When RbAuS2 (Cmcm, no. 63) is calculated with MACE-MPA-0 (machine-learned potential) (remark: doubtful: it relaxed to a cell whose proportions differ from the given one's by over 8%), the cell volume V is 570.9 Å³, the number of atoms in the cell is 16 and the volume per atom is 35.68 Å³.

We ran DFT-LDA on AgCuHgSnTe4 (I-4, no. 82) and found that its cell volume V (Z = 2) is 490.0 Å³.

When LaY3O6 (Cm, no. 8) is calculated with MACE-MPA-0+D3(BJ) (machine-learned potential), the cell volume V is 285.2 Å³ and the number of atoms in the cell is 20.

When Heusler VCo2Ga is calculated with DFT (PBEsol), the cell volume V (Z = 4) is 183.6 Å³.

We ran PW91 on Ti2N2O (Cmc2_1, no. 36) and found that its cell volume V is 334.1 Å³ and its number of atoms in the cell is 20.

When AlB2-type MgB2 (P6/mmm) is calculated with DFT (PBE), the cell volume V is 28.81 Å³ and the number of atoms in the cell is 3.

We ran r2SCAN+D4 on In2Ga2NAs3 (Cm, no. 8) and found that its cell volume V (Z = 2) is 346.6 Å³.

When B2 CoFe (Pm-3m) is calculated with DFT (PBEsol), the cell volume V (2 atoms) is 22.21 Å³.

When In6P5As (Cm) is calculated with MACE-MPA-0+D3(BJ) (machine-learned potential), the cell volume V (Z = 2) is 632.2 Å³ and the volume per atom is 26.34 Å³.

When Ga4NP2Bi (R3m, no. 160) is calculated with r2SCAN meta-GGA, the cell volume V (hexagonal axes) is 490.4 Å³ and the number of formula units Z is 3.

When BaSrRuPbO6 (I-4, no. 82) is calculated with MACE-MPA-0 (machine-learned potential), the cell volume V (Z = 2) is 305.9 Å³.

When AgHg2InTe2Se2 (Fmm2) is calculated with MS0, the cell volume V is 998.5 Å³, the number of formula units Z is 4 and the volume per atom is 31.20 Å³.

We ran rMS-RPBEl on Y3Tl3ZrTe8 (R-3m, no. 166) and found that its cell volume V (hexagonal axes) is 1657 Å³, its number of formula units Z is 3 and its volume per atom is 36.82 Å³.

We ran HSE06 hybrid DFT on Y2Be2FeSi2O10 (P21/c) and found that its cell volume V is 352.9 Å³, its number of atoms in the cell is 34 and its volume per atom is 10.38 Å³.

When Bi2S2Te (R3m, no. 160) is calculated with PET-OMAD-S+D3(BJ) (machine-learned potential), the cell volume V (hexagonal axes, Z = 3) is 393.6 Å³ and the volume per atom is 26.24 Å³.

We ran r2SCAN+U on Cs2CdNiF6 (Fm-3m, no. 225) and found that its cell volume V is 645.2 Å³, its number of formula units Z is 4 and its volume per atom is 16.13 Å³.

We ran r2SCAN meta-GGA on LiTa8Mo4N16 (P4/mmm, no. 123) and found that its cell volume V is 306.8 Å³ and its number of formula units Z is 1.

We ran r2SCAN meta-GGA on LiGaSi2N4 (I-4) and found that its cell volume V is 157.1 Å³, its number of formula units Z is 2 and its volume per atom is 9.820 Å³.

When Ra2LaPaO6 (R-3, no. 148) is calculated with r2SCAN meta-GGA, the cell volume V (hexagonal axes, 30 atoms) is 555.6 Å³.

When NbTe4 (P4/mcc, no. 124) is calculated with PET-OMat-S (machine-learned potential), the cell volume V (Z = 2) is 299.6 Å³.

When K2GeSi6O15 (P-1, no. 2) is calculated with r2SCAN meta-GGA, the cell volume V (24 atoms) is 308.2 Å³.

When WNiP8 (P-31c, no. 163) is calculated with r2SCAN meta-GGA, the cell volume V is 294.6 Å³ and the number of formula units Z is 2.

When Pb2Sn2ZnTe5 (P3m1, no. 156) is calculated with r2SCAN+SOC, the cell volume V (10 atoms) is 335.0 Å³.

We ran r2SCAN meta-GGA on KVP (P4/nmm, no. 129) and found that its cell volume V (Z = 2) is 169.1 Å³ and its volume per atom is 28.19 Å³.